## NiRh2Zn3 (space group P4/mmm), on the lattice of NiAu2Zn3
hybrid DFT (HSE06) results
density of states N(E) averaged over approximately E_F ± 0.2 eV: 0.343 states/eV per atom

## hexagonal RuPt (space group P-6m2, no. 187)
HISS results
density of states N(E) averaged over approximately E_F ± 0.2 eV: 1.023 states/eV per atom
mean Fermi velocity ⟨v_F⟩: 4.407 10⁵ m/s

## orthorhombic ordered In0.5Al0.5S (space group I2_12_12_1, no. 24)
DFT (LDA) results
density of states N(E) averaged over approximately E_F ± 0.2 eV: 0.090 states/eV per atom

## (100)-oriented tetragonal Rh2CoSn surface (space group I4/mmm, no. 139), 8.0 Å film
MS1 results
density of states N(E) averaged over approximately E_F ± 0.2 eV: 0.679 states/eV per atom
spin polarization around the Fermi energy: -14.18 %
highest spin moment of any atom: 2.048 μ_B

## trigonal MgLaPt2Al2 (space group P-3m1, no. 164)
mBEEF results
density of states N(E) averaged over approximately E_F ± 0.2 eV: 0.530 states/eV per atom

## hexagonal PdCu2Sn2 (space group P-6m2, no. 187)
SOGGA results
density of states N(E) averaged over approximately E_F ± 0.2 eV: 0.268 states/eV per atom

## Cr3Si-type Mo3Pt
r2SCAN+rVV10 results
density of states N(E) averaged over approximately E_F ± 0.2 eV: 1.024 states/eV per atom

## Ni2SnIn (space group P4/mmm)
OFR2 results
density of states N(E) averaged over approximately E_F ± 0.2 eV: 0.330 states/eV per atom
mean Fermi velocity ⟨v_F⟩: 7.072 10⁵ m/s

## ScAu2Ga (space group Fm-3m)
AM05 results
density of states N(E) averaged over approximately E_F ± 0.2 eV: 0.430 states/eV per atom
mean Fermi velocity ⟨v_F⟩: 7.526 10⁵ m/s

## cubic Pb3Bi4 (space group P-43m, no. 215), at 2 GPa
optB88-vdW results
density of states N(E) averaged over approximately E_F ± 0.2 eV: 0.499 states/eV per atom

## hexagonal PdS (palladium monosulfide) (space group P6_3/mmc, no. 194), +2% biaxial strain in the (0001) plane, other dimensions held
DFT (LDA) results
density of states N(E) averaged over approximately E_F ± 0.2 eV: 0.518 states/eV per atom
strain energy per atom: 11.35 meV atom⁻¹
average in-plane normal stress (+ tensile, − compressive): 6.016 GPa

## tetragonal Ti5C4 (space group I4/m, no. 87), on the lattice of Ti5N4
DFT-PBEsol results
density of states N(E) averaged over approximately E_F ± 0.2 eV: 0.273 states/eV per atom

## monoclinic IrPt2PdSi4 (space group Pm, no. 6), -1% biaxial strain in the (010) plane
r2SCAN+rVV10 results
density of states N(E) averaged over approximately E_F ± 0.2 eV: 0.218 states/eV per atom

## cubic LaAu3B (space group Pm-3m, no. 221)
MGGAC results
density of states N(E) averaged over approximately E_F ± 0.2 eV: 0.461 states/eV per atom

## tetragonal ordered LaCuGe0.5Si0.5 (space group P4mm, no. 99), on the lattice of La2Ru2GeSi
vdW-DF2 results
density of states N(E) averaged over approximately E_F ± 0.2 eV: 0.541 states/eV per atom

## tetragonal MgTiZn (space group P4/nmm, no. 129), on the lattice of MgHfZn
hybrid DFT (HSE06) results
density of states N(E) averaged over approximately E_F ± 0.2 eV: 0.504 states/eV per atom

## LiO8 (space group Cm), +4.5% shear strain between [010] and [100]
DFT (r2SCAN) results
remark: doubtful: the cells may differ in a second way, such as a distortion that only some of them made, so their differences needn't come from the stated change
density of states N(E) averaged over approximately E_F ± 0.2 eV: 0.290 states/eV per atom
strain energy per atom: 1.706 meV atom⁻¹
shear stress: 1.291 GPa

## orthorhombic ErSeI (space group Pmmn, no. 59), +1% biaxial strain in the (001) plane
rVV10+SOC results
remark: not the ground state
density of states N(E) averaged over approximately E_F ± 0.2 eV: 1.145 states/eV per atom
highest spin moment of any atom: 2.537 μ_B
largest orbital moment magnitude on any atom: 1.852 μ_B

## tetragonal ordered Ba0.5Sr0.5GaSn (space group P4mm, no. 99)
DFT (LDA) results
density of states N(E) averaged over approximately E_F ± 0.2 eV: 0.689 states/eV per atom

## rhombohedral AgInSn (space group R-3m, no. 166), on the lattice of AgAuSn
DFT (r2SCAN) results
density of states N(E) averaged over approximately E_F ± 0.2 eV: 0.384 states/eV per atom
free-carrier plasma energy averaged over all directions: 7.102 eV
in-plane Drude plasma frequency: 6.753 eV
Drude plasma energy ħω_p along the c axis: 7.754 eV
mean ρ_0 × λ over crystal directions: 11.03 10⁻¹⁶ Ω m²
bulk resistivity × MFP, basal plane: 11.66 10⁻¹⁶ Ω m²

## LaCoCu2 (space group R3m)
hybrid DFT (HSE06) results
density of states N(E) averaged over approximately E_F ± 0.2 eV: 0.598 states/eV per atom
mean Fermi velocity ⟨v_F⟩: 2.796 10⁵ m/s

## tetragonal AgCuGa4 (space group P4/mmm, no. 123)
DFT (r2SCAN) results
density of states N(E) averaged over approximately E_F ± 0.2 eV: 0.269 states/eV per atom

## trigonal HfMo2SiC4 (space group P3m1, no. 156)
DFT (r2SCAN) results
density of states N(E) averaged over approximately E_F ± 0.2 eV: 0.201 states/eV per atom

## tetragonal Cd4Cu (space group I4/mmm, no. 139), on the lattice of Au4Cu
DFT (r2SCAN) results
density of states N(E) averaged over approximately E_F ± 0.2 eV: 0.289 states/eV per atom